DFT results

compound, symmetry, method, result
MoSi2-type Ti2Pd, I4/mmm, DFT (PBE), cell volume (6 atoms) 97.12 Å³
InGa₂PAs₂, #156, GFN1-xTB (tight binding), unit cell volume (12 atoms) 290.1 Å³
Ga₈Be₁₅ZnCu₈Te₃₂, #81, HSEsol, unit cell volume (64 atoms) 1564 Å³
RhOsSrP₂, #154, r2SCAN meta-GGA, cell volume 276.0 Å³; number of formula units Z 3; volume per atom 18.40 Å³